Calculated properties

Ca3CTe (C2/m); r2SCAN (remark: the magnetic order is undecided); magnetic moment: 0.09 μB/formula unit
Fe3MnNi12 (P4/mmm, #123); r²SCAN+rVV10 (remark: another spin order may be lower); magnetic moment: 21.53 μB per formula unit
lead oxalate (P-1, #2); r²SCAN+rVV10; magnetic moment per formula unit: 0.00 μB
LuScMn2Si2 (P21/c, #14); r2SCAN; total spin moment: 0.00 μB per formula unit
pseudo-hollandite TlCr5Se8; revPBE (remark: in its own antiferromagnetic order); M_tot: 0.00 μB per formula unit
TmPd5As (P4/mmm); r2SCAN (remark: 4f moments left out); total spin moment: 0.00 μB/formula unit
Ga4As3P (P-43m, #215); HSE06; net moment per formula unit: 0.00 μB
Bi2AsS2 (C2/m, #12); rev-vdW-DF2; net magnetisation per formula unit: 0.00 Bohr magnetons
double perovskite Ba2GdSbO6; r2SCAN (remark: the magnetic order is undecided); net magnetic moment: 7.0 μB per formula unit
Y2Fe (I4/mmm, #139); r²SCAN+rVV10; magnetic moment per formula unit: 0.00 μB
CdSn3Cu2O6 (P4mm); r2SCAN; magnetic moment per formula unit: 0.40 μB
BaCuGaP2 (Pnma, #62); r2SCAN; total spin moment: 0.00 μB/formula unit
CuWO3 (Cmmm, #65); r2SCAN; M_tot: 0.00 μB per formula unit
Ba2HgBi2 (Ibam); r²SCAN+rVV10; total spin moment: 0.00 μB per formula unit
FeCo2Ga (Fm-3m, #225); WC; magnetic moment: 5.02 μB/formula unit
Al2SnSiSe6 (P1); r²SCAN+rVV10; total spin moment: 0.00 μB per formula unit
Ta12W4InSe7 (P4mm, #99); r²SCAN+rVV10; total magnetic moment per formula unit: 0.00 μB
TiZn3Ga3 (Cmmm, #65); r2SCAN; M_tot: 0.00 μB per formula unit
FeCo3Ga2 (P4/mmm, #123); r2SCAN; total magnetic moment: 5.15 μB per formula unit
NbNi4As2 (P42/mnm, #136); r2SCAN; total spin moment: 0.00 μB per formula unit
Ti11RhB24 (R-3m, #166); r2SCAN; magnetic moment: 0.00 μB/formula unit
CuO2 (P42/mnm); r2SCAN; total spin moment: 0.00 μB per formula unit
Ge3Te4 (Pnma, #62); r2SCAN; total magnetic moment per formula unit: 0.00 μB
Tb2BiO2 (I4/mmm, #139); r2SCAN (remark: another spin order may be lower); net moment: 11.91 μB/formula unit
Nowotny–Juza lithium zinc arsenide; r²SCAN+rVV10; magnetic moment: 0.00 μB/formula unit
iron orthosilicate (R-3, #148); r²SCAN+U; magnetic moment: 0.00 μB per formula unit
SrCuRuO6 (C2, #5); r2SCAN; magnetic moment per formula unit: 1.00 μB
ScTaO4 (I41md); PBEsol; total spin moment: 0.00 μB per formula unit
Co3ZnB2 (C2/m, #12); r2SCAN; net moment: 0.00 μB/formula unit
ScZrRhPd (F-43m, #216); r2SCAN; total magnetic moment: 0.00 μB/formula unit
Ge2Sb2Se5 (P-3m1); r²SCAN+D4; magnetic moment: 0.00 μB/formula unit
IrCo3Ni (Cm, #8); r²SCAN+rVV10 (remark: another spin order may be lower); total spin moment: 6.98 μB/formula unit